Computed values

interface between RuO$_2$ and AlGaAs$_2$(001)
functional: r2SCAN with HSE06 band edges
remark: this method failed a lab check: a barrier's change between two contacts on one III–V crystal; this method failed a lab check: a barrier's change between two nitrides or other such compounds on Si or Ge
electron injection barrier: 1.00 eV
hole injection barrier: 0.74 eV

fcc Pd(100) on top of cubic ScNiBi(100)
functional: r2SCAN+rVV10 with HSE06 band edges
remark: this method failed a lab check: a barrier's change between two metals on one substrate
electron injection barrier: 0.28 eV
hole injection barrier: -0.07 eV

P63/mmc Ti(10-10) on C2221 Y3TaO7(110)
functional: r2SCAN+rVV10 with HSE06 band edges
remark: this method failed a lab check: a barrier's change between two metals on one substrate
electron injection barrier: 1.16 eV
hole injection barrier: 3.90 eV

interface between Ni$_2$In$_3$ and ZnO(10-10)
functional: r2SCAN with HSE06 band edges
remark: this method failed its lab check
electron injection barrier: -0.07 eV
hole injection barrier: 2.57 eV

fluorite-type DyH$_2$(110) on top of hexagonal GaN(11-20), lattice match 3
functional: r2SCAN+rVV10 with HSE06 band edges
remark: this method failed a lab check: a barrier's change between two metals on one substrate; 4f levels left out
electron injection barrier: 0.752 eV
hole injection barrier: 2.45 eV

ScNi2Ga on InAlAs2(001)
functional: r2SCAN with HSE06 band edges
remark: this method failed its lab check
electron injection barrier: 0.45 eV
hole injection barrier: 0.91 eV

GaN channel with an amorphous AlO$_{1.29}$N$_{0.14}$ dielectric
functional: r2SCAN with hybrid band edges
remark: a learned potential made the glass; this method failed a lab check: barrier for electrons
conduction band offset (barrier for electrons): 2.30 eV

1L-MoTe$_2$ contacted by Ti$_2$CCl$_2$
functional: r2SCAN+rVV10 with HSE06 band edges
remark: this method failed a lab check: a barrier's change between two contacts, against spectra
electron injection barrier: 0.845 eV
hole injection barrier: 0.531 eV

C49-TiSi$_2$(131)/Si(111) interface with Co substituted for Ti, 1.3×10¹⁴ per cm²
functional: r2SCAN
remark: another sort of site lies lower; a nearly equal site gives another shift; an idealized interface; this method failed its lab check
electron SBH: 0.57 eV
p-type Schottky barrier height: 0.21 eV

interface between Sc$_5$Sn$_3$ and AlGaN$_2$(0001)
functional: r2SCAN with HSE06 band edges
remark: this method failed its lab check
electron injection barrier: 1.79 eV
hole injection barrier: 2.39 eV

413 MAX phase AlTi$_4$N$_3$(0001) on top of cubic AlP(111)A
functional: r2SCAN+rVV10 with HSE06 band edges
remark: this method failed a lab check: a barrier's change between two metals on one substrate
electron injection barrier: 0.68 eV
hole injection barrier: 1.59 eV

Pd5B2 on diamond(110)
functional: r2SCAN with HSE06 band edges
remark: this method failed its lab check
electron injection barrier: 4.31 eV
hole injection barrier: 0.99 eV

cubic HoTl(111) on top of monoclinic ZrO$_2$(110)
functional: r2SCAN+rVV10 with HSE06 band edges
remark: this method failed a lab check: a barrier's change between two metals on one substrate; 4f levels left out
electron injection barrier: 0.576 eV
hole injection barrier: 4.63 eV

interface between AuAl$_2$ and c-BN(001)
functional: r2SCAN with HSE06 band edges
remark: this method failed its lab check
electron injection barrier: 2.45 eV
hole injection barrier: 3.33 eV

interface between V and CdSe(000-1)
functional: r2SCAN with HSE06 band edges
remark: this method failed a lab check: a barrier's change between two contacts on one III–V crystal; this method failed a lab check: a barrier's change between two nitrides or other such compounds on Si or Ge
electron injection barrier: 0.16 eV
hole injection barrier: 1.26 eV

Rh2Sb on AlGaSb2(001)
functional: r2SCAN with HSE06 band edges
remark: this method failed its lab check
electron injection barrier: 0.58 eV
hole injection barrier: 0.27 eV

P63/mmc Ti2AlN(0001) on Fm-3m Ba2MgWO6(111)
functional: r2SCAN+rVV10 with HSE06 band edges
remark: this method failed a lab check: a barrier's change between two metals on one substrate
electron injection barrier: 0.26 eV
hole injection barrier: 4.03 eV

P4/mmm Ba2Nb5O9(001) on Fm-3m LiCl(100)
functional: r2SCAN+rVV10 with HSE06 band edges
remark: this method failed a lab check: a barrier's change between two metals on one substrate
electron injection barrier: 3.25 eV
hole injection barrier: 4.64 eV

bcc Mo(100) on top of hexagonal GdInO$_3$(10-10)
functional: r2SCAN+rVV10 with HSE06 band edges
remark: this method failed a lab check: a barrier's change between two metals on one substrate; 4f levels left out
electron injection barrier: 0.04 eV
hole injection barrier: 3.50 eV

corundum-type Al$_2$O$_3$(01−12)–RuAl(110) interface
functional: r2SCAN+rVV10 with HSE06 band edges
electron injection barrier: 4.08 eV

interface between FeGe and InP(110)
functional: r2SCAN with HSE06 band edges
remark: this method failed a lab check: a barrier's change between two contacts on one III–V crystal; this method failed a lab check: a barrier's change between two nitrides or other such compounds on Si or Ge
electron injection barrier: 0.260 eV
hole injection barrier: 1.08 eV

1L-MoSe$_2$ contacted by HfN(100)
functional: r2SCAN+rVV10 with HSE06 band edges
remark: this method failed a lab check: a barrier's change between two contacts, against spectra
electron injection barrier: 0.461 eV
hole injection barrier: 1.344 eV

fcc Au(100) on top of X$_1$-La$_2$SiO$_5$(010), lattice match 4
functional: r2SCAN+rVV10 with HSE06 band edges
remark: this method failed a lab check: a barrier's change between two metals on one substrate
electron injection barrier: 3.65 eV
hole injection barrier: 2.59 eV

α-Al(110) on top of cubic GaAs(110)
functional: r2SCAN+rVV10 with HSE06 band edges
remark: this method failed a lab check: a barrier's change between two metals on one substrate
electron injection barrier: 0.898 eV
hole injection barrier: 0.407 eV
expt.: Al on GaAs: Schottky barrier for electrons = 0.83 eV (film, (001) face, 2e+17 carriers per cm³, n-type, (2x4) As-rich surface, no interfacial superstructure, I-V), Schottky barrier for holes = 0.63 eV (300 K, p-type)

Rh2Si on BeTe(001)
functional: r2SCAN with HSE06 band edges
remark: this method failed a lab check: a barrier's change between two contacts on one III–V crystal; this method failed a lab check: a barrier's change between two nitrides or other such compounds on Si or Ge
electron injection barrier: 2.14 eV
hole injection barrier: 0.270 eV

MgPd on α-Ga2O3(0001)
functional: r2SCAN with HSE06 band edges
remark: this method failed its lab check
electron injection barrier: 0.32 eV
hole injection barrier: 4.30 eV

P-31m Ta2N(0001) on P21/c La2SiO5(010)
functional: r2SCAN+rVV10 with HSE06 band edges
remark: this method failed a lab check: a barrier's change between two metals on one substrate
electron injection barrier: 1.94 eV
hole injection barrier: 4.31 eV

orthorhombic V$_2$B$_3$(010) on top of Ruddlesden-Popper Ba$_2$ZrS$_4$(101), lattice match 2
functional: r2SCAN+rVV10 with HSE06 band edges
remark: this method failed a lab check: a barrier's change between two metals on one substrate
electron injection barrier: -0.791 eV
hole injection barrier: 2.15 eV

hexagonal YCu$_5$(10-10) on top of orthorhombic MgSiN$_2$(120)
functional: r2SCAN+rVV10 with HSE06 band edges
remark: this method failed a lab check: a barrier's change between two metals on one substrate
electron injection barrier: 2.80 eV
hole injection barrier: 2.78 eV

CaTiO$_3$(001)–Pd(111) interface
functional: r2SCAN+rVV10 with HSE06 band edges
electron injection barrier: 0.84 eV

interface between PdSn$_3$ and SiGe(100)
functional: r2SCAN with HSE06 band edges
remark: this method failed its lab check
electron injection barrier: 0.72 eV
hole injection barrier: 0.31 eV

interface between TiPt$_8$ and GaN(000-1)
functional: r2SCAN with HSE06 band edges
remark: this method failed its lab check
electron injection barrier: 0.46 eV
hole injection barrier: 2.69 eV